According to r2SCAN, hexagonal Sr₄Zn₂GaSi₅ (P6̄m2, no. 187) has an Im ε_inter at ħω = 0.5 eV of 17, an Im ε_inter at ħω = 0.75 eV of 8.0, an Im ε_inter at ħω = 1 eV of 8.5, an Im ε_inter at ħω = 1.25 eV of 14, an Im ε_inter at ħω = 1.5 eV of 10 and an Im ε_inter at ħω = 2 eV of 8.6.